BaY6Si3B6O24F2 (P3m1), electrons; HSE06 + SOC; max. power factor/τ (T = 300 K) 3.5 ×10¹⁰ W/(m K² s); max. power factor/τ (T = 600 K) 8.1 ×10¹⁰ W/(m K² s); max. power factor/τ (T = 900 K) 12 ×10¹⁰ W/(m K² s)